1. baddeleyite-type hafnium(IV) oxide, In–Y defect pair (In$_{\mathrm{Hf}}$–Y$_{\mathrm{Hf}}$): HSE06 metastable trap level E$_t$ − E$_v$ (-/2-) 0.82 eV, metastable trap depth E$_c$ − E$_t$ (-/2-) 4.86 eV
2. V$_2$O$_5$ (divanadium pentoxide) (#12), Ni-for-vanadium substitution (Ni$_{\mathrm{V}}$): HSE06 (remark: further charges may be stable) trap level E$_t$ − E$_v$ (3+/2+) 0.34 eV, trap depth E$_c$ − E$_t$ (3+/2+) 2.80 eV, trap level E$_t$ − E$_v$ (2+/+) 2.05 eV, trap depth E$_c$ − E$_t$ (2+/+) 1.09 eV, trap level E$_t$ − E$_v$ (+/-) 2.11 eV, trap depth E$_c$ − E$_t$ (+/-) 1.03 eV
3. C$_{12}$H$_{17}$Cl$_3$N$_2$Pd (#2): r2SCAN+rVV10 m* of holes at 12° from the normal to (100) 28 mₑ
4. Y$_6$Ni$_2$Zn (#71): r2SCAN elastic modulus c$_{44}$ 26.7 GPa, elastic modulus c$_{55}$ 17.0 GPa, elastic modulus c$_{66}$ 25.3 GPa
5. BaAu$_2$Al$_4$ (#62): r2SCAN principal EFG component V$_{zz}$ at the Ba site 2.03 ×10²¹ V/m², (V$_{xx}$ − V$_{yy}$)/V$_{zz}$ at the Ba site 0.40, magnitude of e²qQ/h at the Ba site 11.6 MHz, max. NQR freq. (Ba) 5.93 MHz
6. Zr$_6$P$_2$O (#12): r2SCAN volume-normalised absorption cross-section of a small spherical particle in water over 400–700 nm 15 μm²/μm³, volume-normalised absorption cross-section of a small spherical particle in water over 700–1350 nm 5.0 μm²/μm³
7. HgCN2 (P21/c): optB88-vdW effective mass of electrons 1.14 mₑ
8. perovskite lanthanum tungsten nitride, temperature: 300: PBEsol PBEsol phonon thermal conductivity in the c direction at 300 K from the Boltzmann transport equation 6.30 W/m·K
9. tetragonal Pd6RhCr (No. 123): PET-OMat-S (machine-learned potential) (remark: not the ground state) bulk elastic modulus 110 GPa
10. LiNbPt$_2$ (#123), (001) in-plane biaxial strain of +2%, no out-of-plane cell relaxation: HSE06 calculated energy band gap 0.00 eV
11. Hf4VRu5 (P4/mmm): r2SCAN electron occupation of the 5d subshell per hafnium atom 2.9, occupied Hf 5d band center relative to the Fermi level -3.17 eV, electron occupation of the 3d subshell per vanadium atom 3.7, occupied V 3d band center relative to the Fermi level -2.42 eV, electron occupation of the 4d subshell per ruthenium atom 7.4, occupied Ru 4d band center relative to the Fermi level -2.99 eV
12. cinnabar (HgS) (P3221): TM (remark: doubtful: it includes the strain energy of another functional's geometry) formation enthalpy -0.19 eV atom⁻¹ [experimental value: formation enthalpy -58.2 kJ/mol (α (cinnabar), 298 K)]
13. tetragonal Y$_2$BiO$_2$(101)/M'-GdTaO$_4$(001): r2SCAN+rVV10 shortest distance across the interface 1.99 Å, potential step due to the interface dipole -0.94 eV
14. La$_2$RuGe$_3$ (#69): r2SCAN Bader partial charge averaged over La sites 1.53 e, Bader partial charge averaged over Ru sites -0.97 e, Bader partial charge averaged over Ge sites -0.69 e
15. ordered AlAs$_{0.5}$P$_{0.5}$ (#122), conduction electrons: r2SCAN+SOC S (600 K, doping 1e+18 cm⁻³) -550 μV/K, S (600 K, doping 1e+19 cm⁻³) -353 μV/K, S (600 K, doping 1e+20 cm⁻³) -169 μV/K, S (600 K, doping 1e+21 cm⁻³) -50 μV/K
16. KNa4CuO2S (P4/mmm): r2SCAN electron occupation of the 3p subshell per sulfur atom 5.4, S 3p-band center vs. VBM (occupied states) -1.30 eV